Computed values

RbCuC2 (P42/mmc) / WC / unit cell volume (Z = 2) 194.3 Å³ / volume per atom 24.28 Å³
GaCsSCl₂ (Pnma, orthorhombic) / DFT-HSE06 / volume of the conventional unit cell 684.4 Å³ / number of atoms in the cell 20
SnCdCu₂SSe₃ (Cm, monoclinic) / PET-OMAD-S+D3(BJ) (machine-learned potential) / cell volume V 357.2 Å³ / number of formula units Z 2
TaTiSi₂ (R3̄m, rhombohedral) / DFT-PBEsol / unit-cell volume (hexagonal axes) 195.7 Å³ / number of formula units Z 3
WBiBaNaO₆ (F4̄3m, cubic) / DFT-r2SCAN / conventional cell volume (40 atoms) 606.4 Å³
Ni15Ge4Si (P4/mmm) / DFT-r2SCAN / volume of the conventional unit cell 218.0 Å³ / number of formula units Z 1
CaMgAu2Al (I-4m2) / BEEF-vdW / unit cell volume 222.2 Å³ / number of formula units Z 2
KLuF4 (R-3m) / PET-MAD-S 1.6 (machine-learned potential) / conventional cell volume (hexagonal axes) 274.9 Å³ / number of atoms in the cell 18